First-principles data

DFT (r2SCAN) predicts that Sc5Ir4Au (space group P4/mmm) has a (ρλ)_max (worst transport axis) of 21.4 ×10⁻¹⁶ Ω m².
DFT (r2SCAN) predicts that tetragonal Sc2PtGa8 intermetallic (space group P4/mmm) has a (ρλ)_max (worst transport axis) of 23.7 ×10⁻¹⁶ Ω m².
DFT (r2SCAN) predicts that hexagonal MnNiGe has a (ρλ)_max (worst transport axis) of 26.3 ×10⁻¹⁶ Ω m².
DFT (r2SCAN) gives tetragonal TiCuAl2 intermetallic (space group P4/mmm) a (ρλ)_max (worst transport axis) of 16.8 ×10⁻¹⁶ Ω m².
DFT (r2SCAN) predicts that hexagonal BaY2Zn6 intermetallic (space group P6/mmm) has a (ρλ)_max (worst transport axis) of 19.2 ×10⁻¹⁶ Ω m².
DFT (r2SCAN) predicts that monoclinic silver palladium sulfide AgPdS4 (space group P2/c) has a (ρλ)_max (worst transport axis) of 39.0 ×10⁻¹⁶ Ω m².
DFT (r2SCAN) predicts that orthorhombic Y3Ir2PtIn2Sn (space group Amm2) has a (ρλ)_max (worst transport axis) of 25.7 ×10⁻¹⁶ Ω m².
DFT (r2SCAN) gives Hf2ZrTaFe8 (space group P3m1) a (ρλ)_max (worst transport axis) of 18.7 ×10⁻¹⁶ Ω m² and a spin polarization of the current of 13 %.
DFT (r2SCAN) gives CrAlSi (space group Fdd2) a (ρλ)_max (worst transport axis) of 32.2 ×10⁻¹⁶ Ω m² and a spin polarization of the current of -100 %.
DFT (r2SCAN) predicts that tetragonal Sr2Au4In3Bi intermetallic (space group P-4m2) has a (ρλ)_max (worst transport axis) of 40.8 ×10⁻¹⁶ Ω m².
DFT (r2SCAN) predicts that monoclinic La2NiGa intermetallic (space group P2_1/m) has a (ρλ)_max (worst transport axis) of 44.8 ×10⁻¹⁶ Ω m².
DFT (r2SCAN) predicts that orthorhombic HfNiAl2 intermetallic (space group Cmcm) has a (ρλ)_max (worst transport axis) of 21.6 ×10⁻¹⁶ Ω m².
DFT (r2SCAN) gives Ba2Pt3Zn6 (space group P-62m) a (ρλ)_max (worst transport axis) of 18.1 ×10⁻¹⁶ Ω m².
DFT (r2SCAN) gives Ca2Pt2Bi (space group C2/c) a (ρλ)_max (worst transport axis) of 45.5 ×10⁻¹⁶ Ω m².
DFT (r2SCAN) predicts that tetragonal NbRu2Au intermetallic (space group P4/mmm) has a (ρλ)_max (worst transport axis) of 13.2 ×10⁻¹⁶ Ω m².
DFT (r2SCAN) gives monoclinic zirconium nickel silicide Zr4NiSi4 (space group C2/m) a (ρλ)_max (worst transport axis) of 25.1 ×10⁻¹⁶ Ω m².
DFT (r2SCAN) predicts that tetragonal Nb4V3Rh intermetallic (space group P4/mmm) has a (ρλ)_max (worst transport axis) of 15.3 ×10⁻¹⁶ Ω m².
DFT (r2SCAN) gives monoclinic ordered CoSn0.5Ge0.5 (space group P2_1/c) a (ρλ)_max (worst transport axis) of 27.4 ×10⁻¹⁶ Ω m².
r²SCAN+rVV10 predicts that orthorhombic SrHfBi3 intermetallic (space group Pbcm) has a (ρλ)_max (worst transport axis) of 320 ×10⁻¹⁶ Ω m².
DFT (r2SCAN) predicts that orthorhombic barium bismuth oxide BaBiO3 (space group Imma) has a (ρλ)_max (worst transport axis) of 32.4 ×10⁻¹⁶ Ω m².
DFT (r2SCAN) predicts that hexagonal Ni6Si2P (space group P-62m) has a (ρλ)_max (worst transport axis) of 23.8 ×10⁻¹⁶ Ω m².
DFT (r2SCAN) gives tetragonal PtCu6Ag intermetallic (space group P4/mmm) a (ρλ)_max (worst transport axis) of 12.0 ×10⁻¹⁶ Ω m².
DFT (r2SCAN) predicts that monoclinic Co2Ni8Pd intermetallic (space group C2/m) has a (ρλ)_max (worst transport axis) of 9.03 ×10⁻¹⁶ Ω m² and a spin polarization of the current of 58 %.
r²SCAN+U gives Sr3LaNi2O8 (space group Amm2) a (ρλ)_max (worst transport axis) of 921 ×10⁻¹⁶ Ω m² and a spin polarization of the current of 100 %.
DFT (r2SCAN) gives rhombohedral cobalt nickel silicide Co3Ni3Si2 (space group R3m) a (ρλ)_max (worst transport axis) of 9.80 ×10⁻¹⁶ Ω m² and a spin polarization of the current of 76 %.
DFT (r2SCAN) predicts that monoclinic Y2C2F (space group C2/c) has a (ρλ)_max (worst transport axis) of 174 ×10⁻¹⁶ Ω m².
DFT (r2SCAN) predicts that tetragonal CuAuAl4 intermetallic (space group P4/mmm) has a (ρλ)_max (worst transport axis) of 15.7 ×10⁻¹⁶ Ω m².
DFT (r2SCAN) predicts that tetragonal Zr4MoIn3 intermetallic (space group P4/mmm) has a (ρλ)_max (worst transport axis) of 84.9 ×10⁻¹⁶ Ω m².
r²SCAN+rVV10 gives Tl3Sr2CeSe6 (space group C2/m) a (ρλ)_max (worst transport axis) of 67.8 ×10⁻¹⁶ Ω m².
DFT (r2SCAN) predicts that tetragonal Ca2Pd3Ge4Si (space group P-4m2) has a (ρλ)_max (worst transport axis) of 30.0 ×10⁻¹⁶ Ω m².
DFT (r2SCAN) gives orthorhombic LiCrAsO (space group Pmma) a (ρλ)_max (worst transport axis) of 340 ×10⁻¹⁶ Ω m² and a spin polarization of the current of -45 %.
r²SCAN+rVV10 predicts that orthorhombic La3Bi7 intermetallic (space group Cmmm) has a (ρλ)_max (worst transport axis) of 23.8 ×10⁻¹⁶ Ω m².